Calculated properties

We ran r2SCAN meta-GGA on Al$_{3}$RuY$_{8}$ in #186 and found that its plasma frequency is 1.30 eV, its rms band velocity at the Fermi level is 1.43 ×10⁵ m/s, its λ × ρ$_{0}$ is 45.2 ×10⁻¹⁶ Ω m², its lowest plasma frequency ω$_{p}$ is 1.27 eV, its highest plasma frequency ω$_{p}$ in any direction is 1.32 eV and its product of bulk resistivity and mean free path (ρ$_{0λ}$) along the optimal axis is 45.1 ×10⁻¹⁶ Ω m².

We ran r2SCAN meta-GGA on MnV$_{6}$Ge in #200 and found that its plasma frequency is 3.12 eV, its rms band velocity at the Fermi level is 2.53 ×10⁵ m/s, its λ × ρ$_{0}$ is 13.7 ×10⁻¹⁶ Ω m² and its transport spin polarization is 27 %.